DFT results

ordered Ta0.5Nb0.5C (P4/mmm) by DFT (PBE) -> unit cell volume 44.91 Å³, number of atoms in the cell 4, volume per atom 11.23 Å³
Ba2IrO4 (I4/mmm) by DFT-LDA -> unit cell volume (Z = 2) 205.8 Å³
Zn7Al (R-3m) by r2SCAN meta-GGA -> unit cell volume (hexagonal axes, 24 atoms) 354.5 Å³
BaBi2S4 (R-3m) by rVV10 -> unit cell volume (hexagonal axes) 597.7 Å³, number of formula units Z 3
InO4V (Cmcm) by r2SCAN+rVV10 -> unit cell volume 320.2 Å³, number of atoms in the cell 24, volume per atom 13.34 Å³
ordered Mg0.25Zn0.75CN2 (R-3m) by PET-OMat-S (machine-learned potential) -> unit cell volume (hexagonal axes) 531.0 Å³, number of atoms in the cell 48
Hf2N2Se (P-3m1) by r2SCAN meta-GGA -> unit cell volume 74.30 Å³, number of atoms in the cell 5, volume per atom 14.86 Å³
KCd4Bi3 (P4/mmm) by r2SCAN meta-GGA -> unit cell volume 261.2 Å³, number of formula units Z 1
GeO8SnZn4 (C2/m) by r2SCAN meta-GGA -> unit cell volume 310.1 Å³, number of formula units Z 2, volume per atom 11.08 Å³
BeSe3Te2Zn4 (Imm2) by DFT (PBEsol) -> unit cell volume 468.1 Å³, number of atoms in the cell 20, volume per atom 23.40 Å³
wurtzite CdS (P6_3mc) by r2SCAN meta-GGA -> unit cell volume (Z = 2) 101.6 Å³
La2Ga2Te3Se (Pm) by PET-OMat-S (machine-learned potential) -> unit cell volume 228.3 Å³, number of formula units Z 1, volume per atom 28.54 Å³
In2Mg5 (Ibam) by r2SCAN meta-GGA -> unit cell volume 640.4 Å³, number of atoms in the cell 28
Al (Cmcm) by DFT (PBEsol) -> unit cell volume 69.29 Å³, number of atoms in the cell 4
Si3Y4 (I-43d) by r2SCAN+rVV10 -> unit cell volume 674.5 Å³, number of formula units Z 4, volume per atom 24.09 Å³
Ba2B10O17 (P-1) by BEEF-vdW -> unit cell volume (Z = 2) 653.7 Å³
Br9Cr2Cs3 (R3m) by DFT (PBE) -> unit cell volume (hexagonal axes, Z = 3) 1520 Å³
SiSn (F-43m) by r2SCAN meta-GGA -> unit cell volume 217.6 Å³, number of formula units Z 4
Ni5O18Te3Zn4 (C2/c) by r2SCAN+U -> unit cell volume 1314 Å³, number of formula units Z 4
AuClI2Rb4 (P2/m) by DFT (PBEsol) -> unit cell volume (Z = 1) 343.0 Å³
BaPdTe2 (I-4m2) by r2SCAN meta-GGA -> unit cell volume (Z = 2) 248.5 Å³, volume per atom 31.06 Å³
Mo2W3 (Fmmm) by EAM (force field) -> unit cell volume 316.9 Å³, number of formula units Z 4
Ge2SbTe2 (R3m) by r2SCAN+D4 -> unit cell volume (hexagonal axes) 1713 Å³, number of formula units Z 12
BaCa (P4/mmm) by AM05 -> unit cell volume 102.3 Å³, number of atoms in the cell 2